Simulation summary

When AcZrNbO6 (space group P-31c) is calculated with PBE0, the total spin moment is 0.00 μB/formula unit.